DFT results

## hexagonal Sc6CoTe2 (scandium cobalt telluride) (P-62m, No. 189)
r²SCAN results
unit cell volume (Z = 1): 195.5 Å³
volume per atom: 21.72 Å³